{"compound": "cubic CdS(110) on a tetragonal Ba2CaWO6(112) substrate", "method": "r2SCAN+rVV10", "work of interfacial separation [J m⁻²]": 0.82, "closest atomic contact across the interface [Å]": 2.16, "potential step due to the interface dipole [eV]": 1.07}
{"compound": "tetragonal CuAlS2(110) on a cubic BaF2(111) substrate, coincidence cell 2", "method": "r2SCAN+rVV10", "work of interfacial separation [J m⁻²]": 0.886, "closest atomic contact across the interface [Å]": 1.73, "potential step due to the interface dipole [eV]": 2.03}
{"compound": "cubic Nb3Ge(111) on a fcc Rh(111) substrate", "method": "r2SCAN+rVV10", "work of interfacial separation [J m⁻²]": 4.68, "closest atomic contact across the interface [Å]": 2.47, "contact potential difference (CPD) [eV]": -1.56}
{"compound": "Fm-3m La(111) on P63mc ZnO(0001)A", "method": "r2SCAN+rVV10", "remark": "this method failed a lab check: work of separation", "work of interfacial separation [J m⁻²]": 3.09}
{"compound": "cubic SrTiO3(110) on a cubic PbTe(110) substrate, coincidence cell 2", "method": "r2SCAN+rVV10", "work of interfacial separation [J m⁻²]": 0.612, "closest atomic contact across the interface [Å]": 2.40, "potential step due to the interface dipole [eV]": -0.478}
{"compound": "chalcopyrite CaGeN2(110) on a rhombohedral Al2O3(11-23) substrate", "method": "r2SCAN+rVV10", "work of interfacial separation [J m⁻²]": 2.01, "closest atomic contact across the interface [Å]": 1.81, "potential step due to the interface dipole [eV]": -0.74}
{"compound": "monoclinic BiVO4(010) on a β-TeO3(01-12) substrate", "method": "r2SCAN+rVV10", "work of interfacial separation [J m⁻²]": 1.92, "closest atomic contact across the interface [Å]": 1.93, "potential step due to the interface dipole [eV]": -1.97}
{"compound": "monoclinic Pt6Si5(001) on a fcc Cu(100) substrate, coincidence cell 3", "method": "r2SCAN+rVV10", "work of interfacial separation [J m⁻²]": 3.41, "closest atomic contact across the interface [Å]": 2.41, "contact potential difference (CPD) [eV]": 0.578}